r2SCAN meta-GGA predicts that Na2O7W2 [Cmce, #64] has a volume of the conventional unit cell of 1259 Å³ and a number of formula units Z of 8.
BEEF-vdW predicts that Ca4GdO(BO3)3 [Cm] has a unit-cell volume of 467.6 Å³, a number of atoms in the cell of 36 and a volume per atom of 12.99 Å³.
r²SCAN+U predicts that O4ScV [P2/c, #13] has a unit cell volume of 122.5 Å³ and a number of atoms in the cell of 12.
AM05 gives Ge3Ti5 [P6_3/mcm, #193] a cell volume of 249.9 Å³ and a number of atoms in the cell of 16.
DFT (PBE) predicts that HfSi4TaZr2 [Pmmm, #47] has a conventional cell volume (8 atoms) of 139.7 Å³.
DFT (PBE) gives SbTeTh [P4/nmm, #129] a volume of the conventional unit cell of 181.0 Å³, a number of atoms in the cell of 6 and a volume per atom of 30.16 Å³.
r²SCAN+D3(BJ)-ATM predicts that In2Se4Zn [Fd-3m, #227] has a volume of the unit cell of 1377 Å³ and a number of formula units Z of 8.
HSEsol gives Ca2N2Pd [Immm, #71] a unit-cell volume of 141.1 Å³ and a number of formula units Z of 2.
DFT (PBEsol) predicts that TiNbO4 [I-4m2] has a unit cell volume of 145.6 Å³ and a number of atoms in the cell of 12.
OFR2 gives CdCu2S2Se2Si [Fmm2, #42] a unit-cell volume (Z = 4) of 651.2 Å³.
r²SCAN+rVV10 predicts that HfS2SeSr [Pnma, #62] has a cell volume of 471.8 Å³ and a number of formula units Z of 4.
PBE+D3(BJ) gives Pb2Pt [I4/mmm, #139] a unit-cell volume of 144.8 Å³ and a number of atoms in the cell of 6.
DFT (PBEsol) gives CoInNi2 [I-4m2, #119] a unit-cell volume (8 atoms) of 100.0 Å³ and a volume per atom of 12.50 Å³.
RPBE predicts that FeSi [P6_3/mmc, #194] has a unit-cell volume (Z = 2) of 64.18 Å³.
vdW-DF3-opt2 predicts that AgCu2 [P6_3/mmc, #194] has a cell volume of 81.54 Å³, a number of atoms in the cell of 6 and a volume per atom of 13.59 Å³.
DFT (PBEsol) gives C3SiV2Zr2 [Imm2, #44] a volume of the unit cell of 195.8 Å³ and a number of atoms in the cell of 16.
PET-OMAD-S+D3(BJ) (machine-learned potential) predicts that Cd4S3Se3Zn2 [P3m1, #156] has a volume of the unit cell (12 atoms) of 284.6 Å³.
r2SCAN meta-GGA predicts that Sc4Ru3Si [P4/mmm] has a unit cell volume of 132.8 Å³ and a number of atoms in the cell of 8.
GFN1-xTB (tight binding) gives BGa2InP4 [Imm2, #44] a unit cell volume (32 atoms) of 661.6 Å³.
SevenNet-0 (machine-learned potential) gives AlN2Sc [R-3m, #166] a unit-cell volume (hexagonal axes) of 120.3 Å³ and a number of formula units Z of 3.
HSEsol gives H2Sr [Fm-3m, #225] a unit cell volume (12 atoms) of 195.1 Å³.
DFT (PBEsol) predicts that InAlN2 [P3m1] has a volume of the unit cell of 51.68 Å³ and a number of formula units Z of 1.
r2SCAN meta-GGA gives FeIrMnTa [F-43m, #216] a conventional cell volume (Z = 4) of 227.8 Å³.
DFT (PBEsol) gives Cu5Pd4 [Immm, #71] a unit-cell volume of 231.5 Å³ and a number of formula units Z of 2.